PBEsol predicts that rutile RuO2 (-0.5% uniaxial strain parallel to [110]) has an electron-phonon coupling strength λ of 0.865 and an electron mean free path at room temperature of 4.396 nm.
r2SCAN+rVV10 gives Ca2RuO3Cl (Pc) a ρ of 4.41 g/cm³, an energy relative to the most stable decomposition products of 209 meV atom⁻¹ and an atomisation energy per atom of 5.24 eV atom⁻¹.
r2SCAN+rVV10 gives LaAuOTe (P4/nmm) a volume of 21.7 Å³ per atom.
PBEsol predicts that rhombohedral NaN3 (P = 7.5 GPa) has a hole effective mass (harmonic mean over directions) of 1.801 m_0.
PBE predicts that Ti2Pt6Si7Ge (Cm) (intermediate pair) has a near-Fermi-level density of states (DOS, window half-width ≈ 0.4 eV) of 0.505 states/eV per atom and an E_int of the pair (< 0 for attraction) of 0.078 eV.
PET-OMat-S (machine-learned potential) predicts that Fe6Sn3Si2Ge (P-6m2) has a Voigt–Reuss–Hill shear modulus of 61.35 GPa, a Hill-averaged Young's modulus of 156.3 GPa, an elastic stiffness c11 of 201.4 GPa, an elastic stiffness c12 of 80.74 GPa, an elastic stiffness c13 of 58.12 GPa and an elastic stiffness c33 of 238.8 GPa.
r2SCAN+rVV10 gives BaCu2ThSe4 (barium copper thorium selenide) (Cm) a ρ of 6.30 g/cm³, an energy relative to the most stable decomposition products of 45 meV atom⁻¹ and an atomisation energy per atom of 4.88 eV atom⁻¹.
PBEsol gives cubic HgTe (F-43m) a longitudinal acoustic velocity (polycrystalline average) of 2.780 km s⁻¹, a polycrystalline transverse sound velocity of 1.337 km s⁻¹ and a Θ_D (elastic) of 137.4 K. In experiments on it, the longitudinal speed of sound is 2.76 km/s (298 K) and the Debye temperature is 141.5 K.